Compound	Symmetry	Method	Remark	Result
tetragonal Ta₄Mn	I4/m, tetragonal	r2SCAN	-	cell volume V (Z = 2) 166.1 Å³
monoclinic BaSr₂TeSe₂	Cc, monoclinic	r2SCAN	-	volume of the unit cell 844.5 Å³; number of atoms in the cell 24; volume per atom 35.19 Å³
VCrBe4	P-3m1	r2SCAN	-	volume of the conventional unit cell (12 atoms) 115.0 Å³
ScBC	P63/mmc	PBEsol	-	conventional cell volume 52.38 Å³; number of atoms in the cell 6
tetragonal AcNbO₄	I4₁/a, tetragonal	r2SCAN	-	cell volume V 367.4 Å³; number of formula units Z 4
HfCoGe2Si2	R3m	PBEsol	-	unit cell volume (hexagonal axes) 285.6 Å³; number of formula units Z 3
cubic CsPbCl₃	-	MACE-MPA-0+D3(BJ) (machine-learned potential)	-	conventional cell volume 183.8 Å³; number of formula units Z 1
tetragonal ErLa₂O₄Cl	P4/mmm, tetragonal	HSE12s	not the ground state	unit cell volume (8 atoms) 145.5 Å³
NbGaN2	P3m1	MS-PBEl	-	unit cell volume 50.18 Å³; number of atoms in the cell 4
trigonal RbKNpBr₆	P3̄1c, trigonal	r2SCAN+U	-	unit cell volume 761.8 Å³; number of formula units Z 2
monoclinic K₂BrI	C2/m, monoclinic	LDA	-	volume of the conventional unit cell 570.1 Å³; number of formula units Z 4
cubic PdZn	P2₁3, cubic	PET-OMat-S (machine-learned potential)	-	volume of the unit cell (8 atoms) 119.2 Å³
monoclinic Y₆C₃BrCl₅	Cm, monoclinic	r2SCAN+D3(BJ)	-	cell volume V (30 atoms) 661.3 Å³
trigonal RbTl₃(TeO₃)₂	P321, trigonal	HSE06	-	unit cell volume 274.9 Å³; number of formula units Z 1
Au2IrWSe6	P21	r2SCAN+rVV10	-	unit cell volume 919.2 Å³; number of formula units Z 4
hexagonal CaNpF₆	P6̄m2, hexagonal	r2SCAN	-	conventional cell volume 98.48 Å³; number of formula units Z 1; volume per atom 12.31 Å³